First-principles data

formula, space group, functional, largest spin moment within a sphere [μB]
FeAgZn6, "P4/mmm, no. 123", DFT-r2SCAN, 2.60
Ca6IrSb2, P-62m, r2SCAN+rVV10, 0.27